First-principles data

Measurements on MnCO3 (R-3c) find a formation enthalpy of -895 kJ/mol (MgCO3 type, 298 K). At the revPBE level, rhodochrosite (MnCO3) (space group R-3c) shows an energy of formation of -1.3 eV/atom.

At the DFT-r2SCAN level, TaFeSi (space group P21/m) shows an energy of formation of -0.5 eV/atom.